SevenNet-0 (machine-learned potential) run on Gd3Na2InS6 (space group C2/m, no. 12) finished: lowest zone-centre optic mode frequency (negative when imaginary) = 53.25 cm-1
HSE06 hybrid DFT run on InGa3Al4Sb7As (space group P1, no. 1) finished: heat of formation = -0.28 eV/atom
r2SCAN+rVV10 run on La4SiPTe2 (space group P2/m, no. 10) finished: reflectivity at 450 nm = 33 %, reflectivity at 550 nm = 29 %, reflectivity at 633 nm = 26 %, reflectivity at 650 nm = 26 %
r2SCAN+U run on Na2LiNpI6 (space group R3) finished: ΔE_hull = 24 meV atom⁻¹, mass density = 4.53 g/cm^3
r2SCAN meta-GGA run on YScCu2Si2 (space group P-3m1, no. 164) finished: average Bader volume of Y = 15.5 Å^3, average Bader volume of Sc = 10.7 Å^3, average Bader volume of Cu = 16.4 Å^3, average Bader volume of Si = 21.9 Å^3
r2SCAN+rVV10 run on C13H8N2OTe (space group C2) finished: VB1–VB2 splitting = 0.03 eV
r2SCAN+rVV10 with HSE06 band edges run on ScSiTe3 (space group P-31m, no. 162), As_Te, Δμ at the growth limit of lowest defect ΔHf finished: formation energy (EF = Eg/2) = 1.14 eV
r2SCAN+rVV10 run on Ba2GaSbS5 (space group Cmc2_1, no. 36) finished: me* = 0.39 m0
r2SCAN meta-GGA run on Ti2VAu (space group P4/mmm) finished: density of electronic states g(E) within roughly 0.2 eV on either side of the Fermi level = 1.026 states/eV per atom, average electron speed at the Fermi level = 3.214 10⁵ m/s, structural energy difference relative to the P42/mmc form = 20.65 meV atom⁻¹
r2SCAN+U run on Bi5V2O12 (space group C2, no. 5) finished: largest sphere-integrated spin magnetic moment = 0.78 μ_B
HSE06 hybrid DFT run on Ca3As4 (space group Fdd2, no. 43) finished: computed E_gap = 0.98 eV
HSEsol run on LiSr8In14SbSe16S16 (space group Pm, no. 6) finished: computed band gap in the presence of spin-orbit coupling = 1.75 eV, mass density = 4.67 g/cm^3, energy relative to competing phases = 34 meV atom⁻¹
DFT (PBEsol) run on Ru3Co2 (space group I4/mmm), -1.2% uniaxial strain along [001] finished: elastic strain energy = 1.609 meV atom⁻¹, uniaxial stress (tension positive) = -3.193 GPa
r2SCAN+rVV10 run on selenium(IV) oxide (space group Pna2_1, no. 33) finished: compression modulus = 23 GPa
r2SCAN+U run on α-PbCl2-type manganese difluoride finished: average Bader volume of Mn = 9.7 Å^3, average Bader volume of F = 11.3 Å^3
r2SCAN meta-GGA run on Pd3Au2Sn8 (space group Cmmm, no. 65) finished: real dielectric function ε1(633 nm) = -17, imaginary permittivity ε″ at 633 nm = 15
r2SCAN meta-GGA run on La4Y5 (space group I4/mmm, no. 139) finished: rigidity modulus = 20.6 GPa, Young's modulus of elasticity = 50.4 GPa, Poisson ratio = 0.22, mass density = 5.16 g/cm^3, bulk modulus under hydrostatic loading = 30.2 GPa, elastic anisotropy (universal index) = 1.4
r2SCAN with spin–orbit coupling run on TiVMn2 (space group P4/mmm) finished: m_orb(Ti) for M ∥ c = -0.011 μ_B, m_orb(V) for M ∥ c = -0.022 μ_B, V orbital magnetic moment (spin quantization axis along a) = -0.022 μ_B
DFT (PBEsol) run on La4Au3Cu (space group Pmm2, no. 25) finished: computed E_gap = 0.00 eV
SOGGA11 run on Sr2Ti2O5 (space group P4/mmm), neutral O vacancy (site 1 of 2), 36-atom cell finished: density of electronic states g(E) within roughly 0.4 eV on either side of the Fermi level = 0.374 states/eV per atom
r2SCAN+rVV10 run on Ga7Ge13Te80 glass (at.%) (remark: a learned potential made the glass) finished: ρ = 5.50 g/cm^3
r2SCAN meta-GGA run on Sr2PdZn4Si3 (space group P-4m2, no. 115) finished: ωp = 3.79 eV, root-mean-square Fermi velocity = 5.44 ×10⁵ m/s, bulk resistivity × electron mean free path = 21.6 ×10⁻¹⁶ Ω m², smallest intraband plasma frequency = 2.67 eV, largest principal value of ωp = 4.24 eV, resistivity–mean free path product along the best axis = 18.0 ×10⁻¹⁶ Ω m²
r2SCAN+rVV10 run on Ga23Sb30Te47 glass (at.%) (remark: a learned potential made the glass) finished: harmonic heat capacity at 100 K = 0.176 kJ/(kg K), harmonic heat capacity at 150 K = 0.199 kJ/(kg K), harmonic heat capacity at 200 K = 0.208 kJ/(kg K), harmonic heat capacity at 250 K = 0.213 kJ/(kg K), harmonic heat capacity at 300 K = 0.215 kJ/(kg K), harmonic heat capacity at 400 K = 0.218 kJ/(kg K)
HSE06 hybrid DFT run on SrMgAuSiGe (space group C222_1, no. 20) finished: volume per atom = 21.1 A^3/atom
DFT (PBEsol) run on MgPbSnS3 (space group P3m1, no. 156), neutral V_Mg, 24 atoms per supercell finished: computed largest energy gap near the Fermi level = 0.387 eV, computed E_gap (HOMO-LUMO) = 0.387 eV
r2SCAN+rVV10 run on Sn2RuSe6 (space group P3m1, no. 156) finished: heat of formation = -0.39 eV/atom
r2SCAN+U run on Cr(SeO3)2 (space group P2_1/c, no. 14) finished: magnetization = 0.18 T
r2SCAN meta-GGA run on Sr4MgZn (space group P4/mmm), (101) surface, ending in Sr over Sr and MgZn finished: direction-averaged surface stress (tensile positive) = 0.1 N/m
r2SCAN+rVV10 run on K2LiPSe4 (space group Fddd, no. 70) finished: me* = 1.40 m0
r2SCAN+rVV10 run on Y4BBr6 (space group Pbam) finished: heat of formation = -1.75 eV/atom
HSEsol run on YIn3Al8Sb12 (space group P1, no. 1) finished: heat of formation = -0.26 eV/atom
r2SCAN meta-GGA run on Na3Mn2BiO6 (space group C2, no. 5) finished: maximum spin magnetic moment on a single atom = 3.665 μ_B